Simulation summary

Crystal & Symmetry & System & Method & Change in total magnetization of the cell upon insertion of one He atom [μB] \\
\hline
Zr$_6$In$_2$N & Fm$\bar{3}$m, cubic & He interstitial ($\mathrm{He_{i}}$) & r2SCAN meta-GGA & -2.02 \\